{"formula": "rhombohedral BaTiO3", "sg": "R3m", "xc": "r2SCAN", "unit cell volume (hexagonal axes) [Å³]": 195.4, "number of formula units Z": 3}
{"formula": "Ba2PI", "sg": "R-3m", "xc": "PBE", "unit cell volume (hexagonal axes) [Å³]": 492.0, "number of atoms in the cell": 12, "volume per atom [Å³]": 41.00}
{"formula": "Bi-IV", "sg": "Cmce", "xc": "PBE", "unit cell volume (16 atoms) [Å³]": 521.9}
{"formula": "LiMnPO₄", "sg": "Pnma", "xc": "PBE+U", "unit cell volume (28 atoms) [Å³]": 314.7}
{"formula": "RbIrTe₂", "sg": "P-3m1", "xc": "HSE06", "cell volume (Z = 1) [Å³]": 117.6}
{"formula": "Ag₂MgSnO₄", "sg": "C2/c", "xc": "r²SCAN+rVV10", "unit-cell volume [Å³]": 422.1, "number of atoms in the cell": 32}
{"formula": "chalcopyrite AgAlS2", "sg": "I-42d", "xc": "PBEsol", "unit cell volume [Å³]": 331.2, "number of atoms in the cell": 16}
{"formula": "Ce₄Cu₄O₄Te₃S", "sg": "I4mm", "xc": "SevenNet-0 (machine-learned potential)", "unit cell volume [Å³]": 598.9, "number of formula units Z": 2, "volume per atom [Å³]": 18.71}
{"formula": "TiCoNi2Si2", "sg": "P21/m", "xc": "r2SCAN", "unit-cell volume [Å³]": 141.6, "number of formula units Z": 2, "volume per atom [Å³]": 11.80}
{"formula": "InGaB₂N₄", "sg": "P3m1", "xc": "r2SCAN", "unit cell volume [Å³]": 76.17, "number of formula units Z": 1}
{"formula": "Al₂GaP₃", "sg": "R3", "xc": "PET-OMAD-S (machine-learned potential)", "volume of the conventional unit cell (hexagonal axes, Z = 6) [Å³]": 733.1}
{"formula": "K₄VCl₆", "sg": "P4/mnc", "xc": "r²SCAN+U+rVV10", "volume of the unit cell [Å³]": 590.7, "number of atoms in the cell": 22, "volume per atom [Å³]": 26.85}
{"formula": "VGeO₄", "sg": "Cmmm", "xc": "MACE-MPA-0 (machine-learned potential)", "unit cell volume [Å³]": 121.0, "number of formula units Z": 2, "volume per atom [Å³]": 10.08}
{"formula": "hcp Re", "sg": "P6₃/mmc", "xc": "vdW-DF-C09", "conventional cell volume [Å³]": 29.24, "number of atoms in the cell": 2, "volume per atom [Å³]": 14.62}
{"formula": "KSr₄P₂I₃", "sg": "Immm", "xc": "r2SCAN", "unit cell volume (Z = 2) [Å³]": 728.0}
{"formula": "Rb₂TiMoN₄", "sg": "I-4", "xc": "r2SCAN", "conventional cell volume (16 atoms) [Å³]": 295.7, "volume per atom [Å³]": 18.48}